DFT results

Task: estimate the HSE06 + spin-orbit coupling result for the InP/Zn₀.₃₇₅Mg₀.₆₂₅Se interface, (110) orientation, at the in-plane lattice constant of InP (remark: this method failed a lab check: barrier for electrons).
Answer: electron barrier from the first layer into the second 0.512 eV

Task: estimate the HSE06 + spin-orbit coupling result for the In₀.₈₁₂₅Al₀.₁₈₇₅As/InAs₀.₅₆₂₅P₀.₄₃₇₅ interface, (001) orientation, at the in-plane lattice constant of GaAs₀.₂₅Sb₀.₇₅.
Answer: electron barrier from the first layer into the second -0.048 eV, hole barrier from the first layer into the second 0.071 eV, computed first layer's gap 0.720 eV and computed second layer's gap 0.744 eV

Q: What does HSE06 + spin-orbit coupling give for the In₀.₅Ga₀.₅P/AlAs interface, (001) orientation, at the in-plane lattice constant of GaAs?
A: The electron barrier from the first layer into the second is -0.0532 eV, the hole barrier from the first layer into the second is 0.0846 eV, the computed first layer's gap is 1.94 eV and the computed second layer's gap is 1.97 eV.

Task: estimate the HSE06 + spin-orbit coupling result for the In₀.₆₈₇₅Al₀.₃₁₂₅As/InAs₀.₁₈₇₅P₀.₈₁₂₅ interface, (001) orientation, at the in-plane lattice constant of InP.
Answer: electron barrier from the first layer into the second -0.057 eV, hole barrier from the first layer into the second 0.220 eV, computed first layer's gap 1.003 eV and computed second layer's gap 1.166 eV

Task: estimate the HSE06 + spin-orbit coupling result for the ZnSe₀.₅₆₂₅Te₀.₄₃₇₅/Zn₀.₉₃₇₅Mg₀.₀₆₂₅S₀.₁₈₇₅Se₀.₈₁₂₅ interface, (001) orientation, at the in-plane lattice constant of GaAs.
Answer: electron barrier from the first layer into the second -0.255 eV, hole barrier from the first layer into the second 0.818 eV, computed first layer's gap 1.906 eV and computed second layer's gap 2.468 eV

Q: What does HSE06 + spin-orbit coupling give for the Al₀.₆₂₅Ga₀.₃₇₅As/In₀.₄₃₇₅Al₀.₅₆₂₅P interface, (001) orientation, at the in-plane lattice constant of GaAs?
A: The electron barrier from the first layer into the second is -0.257 eV, the hole barrier from the first layer into the second is 0.479 eV, the computed first layer's gap is 1.95 eV and the computed second layer's gap is 2.18 eV.

Task: estimate the HSE06 + spin-orbit coupling result for the AlP/In₀.₆₂₅Ga₀.₃₇₅As₀.₁₈₇₅P₀.₈₁₂₅ interface, (001) orientation, at the in-plane lattice constant of GaAs.
Answer: electron barrier from the first layer into the second 0.211 eV, hole barrier from the first layer into the second -0.592 eV, computed first layer's gap 1.89 eV and computed second layer's gap 1.51 eV

Q: What does HSE06 + spin-orbit coupling give for the In₀.₁₂₅Al₀.₈₇₅As₀.₆₈₇₅P₀.₃₁₂₅/In₀.₁₂₅Al₀.₈₇₅P interface, (001) orientation, at the in-plane lattice constant of GaAs?
A: The electron barrier from the first layer into the second is -0.297 eV, the hole barrier from the first layer into the second is 0.258 eV, the computed first layer's gap is 1.99 eV and the computed second layer's gap is 1.95 eV.

Task: estimate the a dielectric-dependent hybrid + spin-orbit coupling result for YScO3/PbTiO3 on PbTiO3(001) (remark: this method failed a lab check: barrier for electrons).
Answer: electron barrier from the first layer into the second -3.161 eV

Task: estimate the a dielectric-dependent hybrid + spin-orbit coupling result for β-Al0.75Ga1.25O3/β-Al1.5Ga0.5O3 on β-Al0.75Ga1.25O3(001).
Answer: electron barrier from the first layer into the second 0.669 eV, computed first layer's gap 5.94 eV and computed second layer's gap 6.83 eV

Task: estimate the a dielectric-dependent hybrid + spin-orbit coupling result for the CaZrO₃/BiScO₃ interface, (001) orientation, at the in-plane lattice constant of CaZrO₃ (remark: this method failed a lab check: barrier for electrons).
Answer: electron barrier from the first layer into the second -1.335 eV

Q: What does HSE06 + spin-orbit coupling give for the In₀.₈₇₅Ga₀.₁₂₅As/Al₀.₃₁₂₅Ga₀.₆₈₇₅Sb interface, (110) orientation, at the in-plane lattice constant of InAs?
A: The electron barrier from the first layer into the second is 1.22 eV, the hole barrier from the first layer into the second is -0.487 eV, the computed first layer's gap is 0.225 eV and the computed second layer's gap is 0.959 eV.